Simulation summary

Cs1 Se3 Ti1 (P-1) by r2SCAN+rVV10 shifted to the HSE06 gap -> theoretical energy difference ΔE (absorption onset minus band gap) 0.25 eV, energy at which direct absorption first reaches 10 per micrometre 2.11 eV, maximum theoretical PV efficiency for a 0.5-micrometer-thick absorber (direct absorption only) 23.4 %
Na2WMoO6 (P21/c) by r2SCAN+U shifted to the HSE06 gap -> theoretical energy difference ΔE (absorption onset minus band gap) 0.82 eV, energy at which direct absorption first reaches 10 per micrometre 1.22 eV, optical absorption coefficient for vertical transitions at a wavelength of 589 nm 20 per μm, maximum theoretical PV efficiency for a 0.5-micrometer-thick absorber (direct absorption only) 2.0 %
Ag1 Br2 Cu1 (Cm) by r2SCAN+rVV10 shifted to the HSE06 gap -> theoretical energy difference ΔE (absorption onset minus band gap) 0.26 eV, energy at which direct absorption first reaches 10 per micrometre 4.22 eV, optical absorption coefficient for vertical transitions at a wavelength of 589 nm 0.00 per μm, maximum theoretical PV efficiency for a 0.5-micrometer-thick absorber (direct absorption only) 8.2 %
Ag1 F5 Ru1 (C2/c) by r2SCAN shifted to the HSE06 gap -> theoretical energy difference ΔE (absorption onset minus band gap) 0.19 eV, energy at which direct absorption first reaches 10 per micrometre 2.83 eV, optical absorption coefficient for vertical transitions at a wavelength of 589 nm 0.00 per μm, maximum theoretical PV efficiency for a 0.5-micrometer-thick absorber (direct absorption only) 13.1 %